Simulation summary

compound; space group; theory; result
Ta2MoCrN4; P-6m2, no. 187; SevenNet-l3i5 (machine-learned potential); unit-cell volume (Z = 1) 84.24 Å³
Sr3CaSb2S; Immm, no. 71; r2SCAN+rVV10; "unit-cell volume 483.1 Å³; number of formula units Z 2"
Y6CuAg5; Immm, no. 71; r2SCAN meta-GGA; "unit-cell volume (Z = 2) 559.9 Å³; volume per atom 23.33 Å³"
Li2SrGeSe4; I-42m; AM05; unit-cell volume (Z = 2) 384.2 Å³
Ce4Te3S4; C2/m, no. 12; r2SCAN+rVV10; "unit-cell volume (22 atoms) 683.1 Å³; volume per atom 31.05 Å³"
Cs2BaSrF6; Fm-3m; r2SCAN meta-GGA; "unit-cell volume 946.1 Å³; number of atoms in the cell 40"
H2TeNF5; P21; r2SCAN+D3(BJ); "unit-cell volume 209.7 Å³; number of formula units Z 2"
SrTaNb2O6; Amm2, no. 38; r2SCAN meta-GGA; "unit-cell volume 254.8 Å³; number of formula units Z 2"
Ba3Al2In4; C2/m, no. 12; DFT (PBEsol); unit-cell volume (18 atoms) 557.6 Å³
Ti3VSi4; Pmmm, no. 47; MACE-MPA-0 (machine-learned potential); unit-cell volume (Z = 1) 112.4 Å³
LiSe3S5; P1, no. 1; DFT-LDA; "unit-cell volume (Z = 1) 183.4 Å³; volume per atom 20.38 Å³"
Sc3C2; P-3m1; r2SCAN+SOC; "unit-cell volume 83.31 Å³; number of atoms in the cell 5"
Pd2HfSn; P4/mmm; r2SCAN meta-GGA; unit-cell volume (Z = 1) 73.80 Å³
anti-ReO3 copper(I) nitride; -; HSE06 hybrid DFT; "unit-cell volume 55.66 Å³; number of formula units Z 1"
InGaSbAs; Pmm2, no. 25; PET-OMat-S (machine-learned potential); "unit-cell volume 119.5 Å³; number of formula units Z 1; volume per atom 29.86 Å³"
Ti6GaC5Sb; P3m1, no. 156; DFT (PBEsol); "unit-cell volume (Z = 1) 156.4 Å³; volume per atom 12.03 Å³"
V2WGe2Si4; C222, no. 21; DFT (PBEsol); "unit-cell volume 240.2 Å³; number of atoms in the cell 18"
Zr3TiS8; R-3m; r2SCAN meta-GGA; "unit-cell volume (hexagonal axes) 821.5 Å³; number of atoms in the cell 36"
Hf6Ga2CN; Fm-3m, no. 225; r2SCAN meta-GGA; "unit-cell volume (40 atoms) 682.4 Å³; volume per atom 17.06 Å³"
Eu5Ru2O12; C2/m, no. 12; r2SCAN meta-GGA; "unit-cell volume (38 atoms) 525.2 Å³; volume per atom 13.82 Å³"
Ir7Pb; Fm-3m; PET-OMAD-S (machine-learned potential); "unit-cell volume (Z = 4) 477.8 Å³; volume per atom 14.93 Å³"
VAu4; C2/m, no. 12; DFT (PBEsol); unit-cell volume (10 atoms) 163.7 Å³
CaRh2O4; Pnma, no. 62; HSE06 hybrid DFT; "unit-cell volume (28 atoms) 299.9 Å³; volume per atom 10.71 Å³"
LaAg2Al3; P6/mmm, no. 191; r2SCAN meta-GGA; "unit-cell volume 119.1 Å³; number of formula units Z 1"
CaLaSbO; P4/nmm, no. 129; r2SCAN+rVV10; unit-cell volume (8 atoms) 195.1 Å³
barium acetylide; R-3m, no. 166; r2SCAN meta-GGA; unit-cell volume (hexagonal axes, Z = 3) 173.7 Å³
rocksalt silver(I) fluoride; Fm-3m, no. 225; DFT-LDA; unit-cell volume (8 atoms) 109.9 Å³
Pd3Pt5Se8; P1, no. 1; DFT (PBEsol); "unit-cell volume 312.3 Å³; number of atoms in the cell 16"
zincblende magnesium telluride; -; HSE06 hybrid DFT; "unit-cell volume (8 atoms) 270.5 Å³; volume per atom 33.81 Å³"
KInSe2; I4/mcm, no. 140; r2SCAN+rVV10; unit-cell volume (Z = 4) 446.1 Å³
lead(IV) oxide; P-1, no. 2; r2SCAN meta-GGA; unit-cell volume (75 atoms) 1150 Å³
thallium bismuth telluride; P6_3/mmc, no. 194; r2SCAN+rVV10; "unit-cell volume 279.4 Å³; number of formula units Z 2"